{"compound": "Ba2CuAu", "space_group": "Pmc2_1", "method": "DFT-r2SCAN", "interband ε2 (3 eV)": 6.3, "interband ε2 (5 eV)": 3.8}
{"compound": "CoNiCu", "space_group": "P4/nmm", "method": "DFT-r2SCAN", "interband ε2 (3 eV)": 12, "interband ε2 (5 eV)": 4.4}
{"compound": "LaHf2CuP4", "space_group": "Cmcm", "method": "DFT-r2SCAN", "interband ε2 (3 eV)": 14, "interband ε2 (5 eV)": 10}
{"compound": "SrCoAl6", "space_group": "P4/mmm", "method": "DFT-r2SCAN", "interband ε2 (3 eV)": 17, "interband ε2 (5 eV)": 6.0}
{"compound": "TiNiRuPt", "space_group": "Pmmm", "method": "DFT-r2SCAN", "interband ε2 (0.5 eV)": 45, "interband ε2 (0.75 eV)": 35, "interband ε2 (1 eV)": 37, "interband ε2 (1.25 eV)": 42, "interband ε2 (1.5 eV)": 42, "interband ε2 (2 eV)": 45}
{"compound": "Pd6Cu5Si", "space_group": "Cmmm", "method": "DFT-r2SCAN", "interband ε2 (3 eV)": 10, "interband ε2 (5 eV)": 5.2}
{"compound": "La2Pd4In5", "space_group": "Fmmm", "method": "DFT-r2SCAN", "interband ε2 (3 eV)": 12, "interband ε2 (5 eV)": 6.4}
{"compound": "Na3Cd2IrO6", "space_group": "C2/m", "method": "DFT-r2SCAN", "interband ε2 (3 eV)": 1.8, "interband ε2 (5 eV)": 2.5}
{"compound": "NiRu4P3", "space_group": "P6_3mc", "method": "DFT-r2SCAN", "interband ε2 (3 eV)": 16, "interband ε2 (5 eV)": 11}
{"compound": "Ni2Cu6Au", "space_group": "R-3m", "method": "DFT-r2SCAN", "interband ε2 (0.5 eV)": 56, "interband ε2 (0.75 eV)": 45, "interband ε2 (1 eV)": 33, "interband ε2 (1.25 eV)": 28, "interband ε2 (1.5 eV)": 27, "interband ε2 (2 eV)": 21}
{"compound": "Zn2Ga8Al3", "space_group": "Cmmm", "method": "DFT-r2SCAN", "interband ε2 (0.5 eV)": 192, "interband ε2 (0.75 eV)": 114, "interband ε2 (1 eV)": 78, "interband ε2 (1.25 eV)": 61, "interband ε2 (1.5 eV)": 55, "interband ε2 (2 eV)": 27}
{"compound": "Y5Mg", "space_group": "P4/mmm", "method": "DFT-r2SCAN", "interband ε2 (0.5 eV)": 36, "interband ε2 (0.75 eV)": 28, "interband ε2 (1 eV)": 28, "interband ε2 (1.25 eV)": 28, "interband ε2 (1.5 eV)": 19, "interband ε2 (2 eV)": 14}